DFT results

- SrNiSiN (P4/nmm): r²SCAN conventional cell volume (Z = 2) 123.8 Å³
- LiNa2VSe4 (I-42m): PET-OMat-S+D3(BJ) (machine-learned potential) volume of the conventional unit cell (Z = 2) 383.8 Å³
- Mn5Fe (Cmmm): PBEsol (remark: doubtful) volume of the conventional unit cell 126.9 Å³, number of formula units Z 2
- Sc3Zn2Ga (P4/mmm): r²SCAN unit-cell volume (6 atoms) 111.0 Å³
- Rb2InNp3O12 (C2/m): r²SCAN unit cell volume (Z = 2) 651.6 Å³
- HfZrCrN₃ (I4mm): MACE-MPA-0 (machine-learned potential) cell volume V 133.4 Å³, number of atoms in the cell 12
- TlGeSe₃ (P1): r²SCAN unit cell volume 596.0 Å³, number of atoms in the cell 20
- Ca₅B₃O₉F (Cm): r²SCAN volume of the conventional unit cell (Z = 2) 455.6 Å³
- NbP4 (C2/c): HSE06 cell volume V (20 atoms) 341.8 Å³
- CdGa₃ (P4/mmm): LDA conventional cell volume 72.46 Å³, number of formula units Z 1, volume per atom 18.11 Å³
- La₄AlTe₃ (P2/c): r2SCAN+rVV10 conventional cell volume 541.4 Å³, number of atoms in the cell 16
- CsRb₃C₄O₄ (Amm2): MACE-MPA-0 (machine-learned potential) cell volume 491.1 Å³, number of formula units Z 2
- C₆H₅N₃OS (P2₁): PBEsol+D3(BJ) unit cell volume (Z = 2) 309.7 Å³, volume per atom 9.678 Å³
- Ca₂FeO₃Cl (P4/nmm): PBE+D3(BJ) unit-cell volume 197.7 Å³, number of formula units Z 2
- Ag5Ge2Cl9 (P-1): r²SCAN volume of the conventional unit cell 383.5 Å³, number of atoms in the cell 16, volume per atom 23.97 Å³
- K₂In₇ (P3̄m1): r²SCAN unit-cell volume 267.0 Å³, number of atoms in the cell 9, volume per atom 29.67 Å³